Computed values

Crystal & Space group & Functional & Result \\
\hline
Li6MoN4 & P42/nmc & r2SCAN meta-GGA & volume of the unit cell (22 atoms) 214.7 Å³; volume per atom 9.760 Å³ \\
Cd$_4$SSe$_2$Te & P-4m2 & Stillinger-Weber (force field) & volume of the unit cell 227.1 Å³; number of atoms in the cell 8 \\
AsPO$_4$ & P2$_1$/m & r²SCAN+rVV10 & volume of the unit cell (Z = 2) 151.0 Å³; volume per atom 12.58 Å³ \\
Ti$_2$FeRu & Fm-3m & r2SCAN meta-GGA & volume of the unit cell (16 atoms) 217.8 Å³ \\
Ca$_3$Te$_2$Se & P-3m1 & r²SCAN+rVV10 & volume of the unit cell 178.9 Å³; number of atoms in the cell 6 \\
orthorhombic perovskite CsEuBr3 & Pnma & PBE+U & volume of the unit cell (20 atoms) 842.8 Å³ \\
Cs$_2$Be$_2$(SO$_4$)$_3$ & Cm & r2SCAN meta-GGA & volume of the unit cell 622.4 Å³; number of formula units Z 2; volume per atom 16.38 Å³ \\
anatase HfO$_2$ & - & GGA-PBE & volume of the unit cell (Z = 4) 166.6 Å³ \\
Mg$_4$Ag$_2$ZnGa$_2$ & P-1 & r2SCAN meta-GGA & volume of the unit cell 166.3 Å³; number of atoms in the cell 9; volume per atom 18.48 Å³ \\
WCrN$_2$ & P-3m1 & GGA-PBE & volume of the unit cell (4 atoms) 37.00 Å³ \\
VW & Imma & GGA-PBEsol & volume of the unit cell (Z = 4) 114.4 Å³ \\
BaCuAlSi$_2$S$_7$ & P3$_1$ & r2SCAN meta-GGA & volume of the unit cell 790.6 Å³; number of formula units Z 3 \\
FeCoNi & Imm2 & GGA-PBEsol & volume of the unit cell (Z = 2) 63.94 Å³ \\
Mg$_2$Pd$_3$In$_3$ & R-3m & r2SCAN meta-GGA & volume of the unit cell (hexagonal axes) 480.7 Å³; number of atoms in the cell 24 \\
TiCu$_2$Pt & Fm-3m & DFT-LDA & volume of the unit cell 206.3 Å³; number of atoms in the cell 16 \\
AlAu₃Bi & P-1, #2 & r2SCAN meta-GGA & volume of the unit cell (Z = 2) 210.5 Å³ \\
Cd$_4$S$_3$Te & R3m & GGA-PBEsol & volume of the unit cell (hexagonal axes) 644.6 Å³; number of formula units Z 3; volume per atom 26.86 Å³ \\
Sr$_5$CaAs$_4$P$_2$ & Amm2 & GGA-PBEsol & volume of the unit cell (24 atoms) 682.4 Å³; volume per atom 28.43 Å³ \\
pyrite-type SnO$_2$ & Pa-3 & r2SCAN meta-GGA & volume of the unit cell 132.7 Å³; number of formula units Z 4 \\
K & Im-3m & PET-OMat-S (machine-learned potential) & volume of the unit cell (2 atoms) 145.7 Å³ \\
Pb$_2$ZnO$_2$I$_2$ & C2/m & DFT-LDA & volume of the unit cell (Z = 2) 315.9 Å³ \\
BaNiC$_2$ & Amm2 & r²SCAN+rVV10 & volume of the unit cell (Z = 2) 124.4 Å³ \\
Fr$_4$ZnP$_2$ & R-3m & GGA-PBEsol & volume of the unit cell (hexagonal axes) 896.7 Å³; number of atoms in the cell 21 \\
K$_2$CoO$_2$ & P2$_1$/c & r2SCAN meta-GGA & volume of the unit cell 374.8 Å³; number of atoms in the cell 20 \\
Pb(SCN)2 & C2/c & r²SCAN+rVV10 & volume of the unit cell (Z = 4) 513.5 Å³; volume per atom 18.34 Å³ \\
delafossite ScAgO$_2$ & - & r2SCAN meta-GGA & volume of the unit cell (hexagonal axes, Z = 3) 166.5 Å³; volume per atom 13.87 Å³ \\
KNaCrN$_2$ & P-1 & r2SCAN meta-GGA & volume of the unit cell 149.8 Å³; number of formula units Z 2 \\
Y$_4$AsBiSb$_2$ & Cmmm & r2SCAN meta-GGA & volume of the unit cell 463.1 Å³; number of atoms in the cell 16; volume per atom 28.95 Å³ \\
Zr$_3$ZnO & Cmcm & HSE06 hybrid DFT & volume of the unit cell (20 atoms) 338.1 Å³; volume per atom 16.91 Å³ \\
Mn4AsBr5 & C2/m & HSE06+D3 & volume of the unit cell (20 atoms) 468.8 Å³ \\
OsPSb & Pmn21 & PET-MAD-S 1.6 (machine-learned potential) & volume of the unit cell 109.5 Å³; number of atoms in the cell 6 \\
Y$_3$ScO$_6$ & R-3 & GGA-PBEsol & volume of the unit cell (hexagonal axes) 832.4 Å³; number of atoms in the cell 60; volume per atom 13.87 Å³ \\